Calculated properties

formula, space group, theory, result
Ca2ZrPbO6, R3, MS-PBEl, "conventional cell volume (hexagonal axes, 30 atoms) 423.8 Å³"
rock-salt SrTe, -, GGA-PBEsol, conventional cell volume 288.3 Å³; number of formula units Z 4